crystal	space group	case	theory	result
lead manganese protactinium oxide Pb3Mn2PaO9	P-3m1	-	r2SCAN+U	magnetization 0.41 T; DOS spin polarization at EF 100 %
Ba2Pd3As2	P21/c	-	r2SCAN+rVV10	number of 5p electrons per barium atom in filled states 6.0; occupied Ba 5p band center relative to the Fermi level -13.94 eV; number of 4d electrons per palladium atom in filled states 9.4; occupied Pd 4d band center relative to the Fermi level -3.11 eV; number of 4s electrons per arsenic atom in filled states 1.7; occupied As 4s band center relative to the Fermi level -11.38 eV
MgSrGe2O6	C2/c	300 K	r2SCAN	frequency below which phonons contribute 50% of κL 59 cm⁻¹; frequency below which phonons contribute 90% of κL 222 cm⁻¹
FeCuTeO6	P4_2nm	-	r2SCAN+U	in-plane (ab) electron effective mass 0.49 mₑ; me* along c 4.8 mₑ
praseodymium phosphide PrP2	P2_1/c	-	r2SCAN	number of 5d electrons per praseodymium atom in filled states 2.1; occupied Pr 5d band center relative to the Fermi level -3.06 eV; number of 3p electrons per phosphorus atom in filled states 3.6; occupied P 3p band center relative to the Fermi level -3.19 eV
ordered BaZn2Sn0.5Si1.5	P4mm	-	r2SCAN	average interband ε₂ between 800 and 2500 nm 16
Sm2Tl intermetallic	Pmmn	-	r2SCAN	bulk resistivity times mean free path along the axis where the product is largest 46.8 ×10⁻¹⁶ Ω m²; spin polarisation of the current 26 %
Mg8Au2Al intermetallic	Imm2	-	r2SCAN	plasma energy 5.52 eV; vF,rms 8.89 ×10⁵ m/s; ρ0λ product 15.3 ×10⁻¹⁶ Ω m²; minimum plasma frequency 5.22 eV; ħω_p (max) 5.90 eV; resistivity scaling figure of merit ρλ for the best axis 13.8 ×10⁻¹⁶ Ω m²